With r²SCAN, we obtain for LaRh2Pt intermetallic (space group R-3m) a mean Bader basin volume (La) of 19.7 Å³, a mean Bader basin volume (Rh) of 17.4 Å³ and a mean Bader basin volume (Pt) of 19.2 Å³. With DD-r2SCANH with spin-orbit coupling, we obtain for the tin iridium selenide SnIrSe (space group P2_1/c) a calculated band gap of 0.76 eV. Calculations on the lanthanum platinum arsenide LaPt2As2 (space group I4/mmm) with r²SCAN yield a unscreened plasma energy of free electrons of 5.38 eV, a least unscreened plasma energy over polarisations of 3.90 eV, a lowest plasmon of 11.88 eV, a plasmonic quality −ε1/ε2 at 633 nm of 0.19, a sunlight absorbed by an opaque piece of 42 % and a daylight through a 10 nm film of 36 %. Calculations on Cs2ThI2Br4 (space group I4/mmm) with r2SCAN+rVV10 shifted to the HSE06 gap yield a refractive index at 589 nm (across c) of 1.91 and a refractive index at 589 nm (along c) of 1.96. Calculations on Im-3m W(110) on P63/mmc Os(10-10) with r2SCAN+rVV10 yield a work of separation of 6.37 J/m², a shortest distance across of 2.42 Å and a contact potential of -0.0919 eV. Calculations on the titanium vanadium hydride Ti4VH10 (space group I4/m) with r²SCAN yield an interband ε2 (0.5 eV) of 55, an interband ε2 (0.75 eV) of 41, an interband ε2 (1 eV) of 30, an interband ε2 (1.25 eV) of 28, an interband ε2 (1.5 eV) of 23 and an interband ε2 (2 eV) of 17. Calculations on the barium gold gallium antimonide Ba2Au3GaSb4 (space group P-4m2) with r2SCAN+rVV10 yield a quadrupole coupling size (Ga) of 21.4 MHz and a highest NQR line (Ga) of 10.7 MHz. Calculations on NbRh3Ge2 (space group P4/mmm) with RPA@r2SCAN yield a formation energy of -0.40 eV per atom. With GGA-PBEsol, we obtain for InGa2AlP2N2 (space group P2) (-2% uniaxial strain along [010]) a volume of 16.2 Å³ per atom. Calculations on Cu2NiAl intermetallic (space group Pmmn) with r²SCAN yield an interband ε2 (3 eV) of 9.2 and an interband ε2 (5 eV) of 8.3. With r²SCAN, we obtain for Sc6CoGa5 (space group Cmmm) a magnetisation of 0.065 T and a spin polarisation at Fermi level of 21 %. With optB86b-vdW, we obtain for Mg2Al2S3Te2 (space group P-3m1) an electron effective mass of 0.34 electron masses. Calculations on Ta2NiAl3 (space group P63/mmc) (at 20 GPa) with vdW-DF-cx yield a density of states within about 0.4 eV of the Fermi level of 0.404 states/eV per atom. With r2SCAN+rVV10, we obtain for C8H10Cl2MnN4O2 (space group C2/c) a quadrupole coupling size (O) of 9.13 MHz, a highest NQR line (O) of 2.50 MHz, a field gradient Vzz (Cl) of 4.43 ×10²¹ V/m², a field gradient's asymmetry (Cl) of 0.56, a quadrupole coupling size (Cl) of 8.75 MHz and a highest NQR line (Cl) of 4.60 MHz. Calculations on the strontium copper antimonide SrCuSb (space group P6_3/mmc) (calculated at 600 K) with r2SCAN+rVV10 yield a cubic forces at classical thermal displacements percent of harmonic of 28, a four phonon percent of heat carrying phonons scattering of 16 and a tunnelling percent of conductivity of 4. Calculations on NbAu intermetallic (space group P4/mmm) with BEEF-vdW yield a bulk modulus of 167 GPa.